First-principles data

We ran r2SCAN on Ba2(AsO4)F (C2/m) and found that its volume of the conventional unit cell is 1602 Å³ and its number of atoms in the cell is 96. We ran r2SCAN on cubic Ti-Nb-Fe compound TiNbFe₄ (F4̄3m) and found that its cell volume (24 atoms) is 321.8 Å³. When tetragonal As1 K1 P2 Zn4 (P4/mmm) is calculated with PBEsol, the conventional cell volume (8 atoms) is 160.7 Å³ and the volume per atom is 20.08 Å³. We ran r2SCAN on double perovskite NaLa₂RuO₆ and found that its unit cell volume is 266.4 Å³, its number of atoms in the cell is 20 and its volume per atom is 13.32 Å³. We ran MACE-MPA-0 (machine-learned potential) on cubic titanium aluminum nitride Ti₃AlN (Pm3̄m) and found that its unit cell volume is 70.33 Å³, its number of atoms in the cell is 5 and its volume per atom is 14.06 Å³. When orthorhombic HfSi₂ (hafnium disilicide) (Fddd) is calculated with PBEsol, the conventional cell volume is 376.9 Å³ and the number of formula units Z is 8. We ran HSE06 on tetragonal Ne1 O6 Sr1 Ta2 (P4/mmm) and found that its unit cell volume (10 atoms) is 124.2 Å³. We ran r2SCAN on monoclinic strontium copper germanide Sr₃CuGe₃ (C2/m) and found that its unit cell volume is 738.4 Å³, its number of atoms in the cell is 28 and its volume per atom is 26.37 Å³. When Ta8Ge3C (P422) is calculated with r2SCAN, the conventional cell volume (Z = 1) is 189.7 Å³. When tetragonal S1 Se1 Sn1 (P4/mbm) is calculated with mBEEF, the unit cell volume (Z = 4) is 292.8 Å³. When NbVWO8 (Cm) is calculated with PBEsol, the cell volume V is 292.1 Å³, the number of atoms in the cell is 22 and the volume per atom is 13.28 Å³. We ran r2SCAN on rhombohedral Ba-Pd-Sn compound BaPdSn₂ (R3̄m) and found that its cell volume V (hexagonal axes) is 345.0 Å³ and its number of atoms in the cell is 12. We ran r2SCAN on tetragonal Nb-Sn compound NbSn₂ (I4/mmm) and found that its unit cell volume (6 atoms) is 124.5 Å³. We ran PBEsol on InAl2GaP2Sb2 (Pm) and found that its unit cell volume is 204.7 Å³ and its number of atoms in the cell is 8. We ran r2SCAN on orthorhombic neptunium ruthenium boride NpRuB₄ (Pbam) and found that its cell volume V is 246.7 Å³ and its number of atoms in the cell is 24. We ran r2SCAN on cubic zirconium(IV) oxide (Fm3̄m) and found that its cell volume is 131.8 Å³ and its number of atoms in the cell is 12. We ran PBEsol on orthorhombic As1 Ga2 In2 N3 (Pmm2) and found that its unit cell volume is 126.2 Å³ and its number of formula units Z is 1. We ran LDA on Ag2GaBSSe3 (P1) and found that its cell volume (8 atoms) is 158.6 Å³. We ran rigid-ion Morse (force field) on tetragonal barium zirconium titanium oxide Ba₃ZrTi₂O₉ (P4mm) (remark: doubtful) and found that its volume of the unit cell (Z = 1) is 203.0 Å³ and its volume per atom is 13.54 Å³. We ran vdW-DF on AlGaP2O8 (C2) and found that its unit cell volume is 332.4 Å³ and its number of formula units Z is 2. We ran r²SCAN+rVV10 on AlF3 (I4132) and found that its unit cell volume (Z = 8) is 489.3 Å³ and its volume per atom is 15.29 Å³. We ran r2SCAN on tetragonal Sc-Zr compound ScZr₃ (P4/mmm) and found that its unit cell volume (Z = 1) is 94.67 Å³. We ran PBE on CsNaAu2 (P4/mmm) and found that its conventional cell volume (4 atoms) is 123.4 Å³. We ran r2SCAN on YBO3 (Cmcm) and found that its cell volume is 654.6 Å³, its number of formula units Z is 12 and its volume per atom is 10.91 Å³.